1. hexagonal BaNiO3 in P63mc, hexagonal, -3% uniaxial strain along [11-20]: HSE06+BSE excitation energy of the lowest-lying bright excitonic state 2.691 eV
2. cubic Li2PtH6 in Fm-3m, cubic, -2% uniaxial strain along [110]: HSE06+BSE excitation energy of the lowest-lying bright excitonic state 4.695 eV, refractive index at λ = 589 nm from the Bethe–Salpeter equation 2.270
3. trigonal SrPtTeO6 in P312, trigonal, -4.5% biaxial strain in the (0001) plane: HSE06+BSE excitation energy of the lowest-lying bright excitonic state 4.032 eV
4. rhombohedral CaNiF6 in R-3, rhombohedral: G0W0+BSE excitation energy of the lowest-lying bright excitonic state 3.046 eV
5. PdPtSe2O6 in P-1: HSE06+BSE excitation energy of the lowest-lying bright excitonic state 2.346 eV
6. monoclinic C10H10I2N2Pd in C2/m, monoclinic: HSE06+BSE excitation energy of the lowest-lying bright excitonic state 2.256 eV
7. tetragonal OsO4 in I-42m, tetragonal, at 4 GPa: HSE06+BSE excitation energy of the lowest-lying bright excitonic state 3.180 eV